Computed values

compound & space group & theory & calculated smallest valence-to-conduction band separation at the same k-point [eV] & crystallographic density D$_{x}$ [g/cm^3] \\
\hline
orthorhombic BaSrSbH & Cmcm, orthorhombic & DFT-HSE06 & 1.15 & 4.51 \\